compound  space group  system  functional  result
P2Te2S  R-3m  -  optB88-vdW  electron band mass 0.10 m0
Rb2LiCrBr6  P-3m1  -  r²SCAN+U+rVV10  V/N 29.0 Å³/atom
SrMgAu2Al  I-4m2  -  DFT-r2SCAN  resistivity–mean free path product along the worst axis 21.0 ×10⁻¹⁶ Ω m²
monoclinic hafnium(IV) oxide  -  Al-Al pair (Al_Hf–Al_Hf)  DFT-HSE06  binding energy Eb (Al_Hf^× + Al_Hf^× -> (Al_Hf-Al_Hf)^×, positive if bound) 1.85 eV; binding energy Eb (Al_Hf′ + Al_Hf′ -> (Al_Hf-Al_Hf)′′, positive if bound) -0.02 eV
Ti3RhPtIn3  P-6  -  DFT-r2SCAN  plasma energy ħω_p 2.43 eV; √⟨v_F²⟩ 2.89 ×10⁵ m/s; ρ0 × λ 27.6 ×10⁻¹⁶ Ω m²; lowest plasma frequency ωp 1.69 eV; max. plasma freq. 3.46 eV; ρ0λ along the best axis 14.6 ×10⁻¹⁶ Ω m²
CaIrGe3  I4mm  -  DFT-r2SCAN  shear modulus μ 38.0 GPa; Young's modulus E 101 GPa; Poisson's ratio ν 0.33; calculated density 7.67 g/cm3; K 98.3 GPa; universal anisotropy factor AU 0.11
LaFe4Si  Cmmm  -  DFT-r2SCAN  electric field gradient (EFG) Vzz at lanthanum nuclei -7.52 ×10²¹ V/m²; La quadrupolar asymmetry parameter ηQ 0.86; absolute value of the nuclear quadrupole coupling constant of lanthanum 37.5 MHz; highest zero-field quadrupole resonance frequency of the La nuclei 7.40 MHz; electric field gradient (EFG) Vzz at silicon nuclei -1.41 ×10²¹ V/m²; Si quadrupolar asymmetry parameter ηQ 0.22
junction between β-Ga2O3 and β-Al0.5In0.25Ga1.25O3, coherently strained to (001)-oriented β-Al0.5Ga1.5O3  -  -  a dielectric-dependent hybrid + SOC  band offset CBM(β-Al0.5In0.25Ga1.25O3) − CBM(β-Ga2O3) 0.156 eV; calculated band gap of β-Ga2O3 5.150 eV; calculated band gap of β-Al0.5In0.25Ga1.25O3 5.241 eV